Simulation summary

- baddeleyite-type HfO2, La_Hf-V_O: r2SCAN meta-GGA lowest energy found at a separation of 3.57 Å relative to the nearest-neighbor pair (charge state +1) 0.75 eV, lowest energy found at a separation of 3.73 Å relative to the nearest-neighbor pair (charge state +1) 1.08 eV, lowest energy found at a separation of 3.92 Å relative to the nearest-neighbor pair (charge state +1) 0.88 eV, lowest energy found at a separation of 4.28 Å relative to the nearest-neighbor pair (charge state +1) 1.04 eV, lowest energy found at a separation of 4.52 Å relative to the nearest-neighbor pair (charge state +1) 0.98 eV, lowest energy found at a separation of 4.77 Å relative to the nearest-neighbor pair (charge state +1) 0.89 eV
- monoclinic Ga2O3, Si_Ga-Sn_Ga: r2SCAN meta-GGA lowest energy found at a separation of 4.47 Å relative to the nearest-neighbor pair (charge state +2) -0.05 eV
- bixbyite In2O3, Mo_In-Zn_In: r2SCAN meta-GGA lowest energy found at a separation of 5.08 Å relative to the nearest-neighbor pair (charge state +2) 0.51 eV, lowest energy found at a separation of 5.13 Å relative to the nearest-neighbor pair (charge state +2) 0.53 eV